Computed values

[HSE12] tetragonal MoInO4 (I41md): cell volume V = 288.4 Å³, number of formula units Z = 4
[SevenNet-l3i5 (machine-learned potential)] tetragonal InAu2Sb (P4/mmm): cell volume V = 96.13 Å³, number of atoms in the cell = 4, volume per atom = 24.03 Å³
[DFT (r2SCAN)] monoclinic Gd5Ru2O12 (C2/m): cell volume V (38 atoms) = 516.4 Å³, volume per atom = 13.59 Å³
[SevenNet-l3i5 (machine-learned potential)] trigonal CdHgSTe (P3m1): cell volume V (4 atoms) = 125.9 Å³, volume per atom = 31.47 Å³
[DFT (r2SCAN)] cubic Sc3InS (Pm-3m): cell volume V = 110.9 Å³, number of formula units Z = 1
[PET-MAD-S 1.6 (machine-learned potential)] orthorhombic ZrSiC2 (Pmc21): cell volume V = 104.3 Å³, number of formula units Z = 2, volume per atom = 13.04 Å³
[hybrid DFT (HSE06)] HgZnTe2 (Pmn21): cell volume V (8 atoms) = 256.0 Å³
[MS2] hexagonal In2CN2O2 (P63/mmc): cell volume V (Z = 2) = 175.1 Å³, volume per atom = 12.51 Å³